* Zr2Te3 (space group C2/m): DFT-r2SCAN width of the hyperbolic range of photon energy 0.00 eV, chroma C* 7, lightness L* 62, redness a* 7, yellowness b* 2, least plasma energy over polarisations 2.59 eV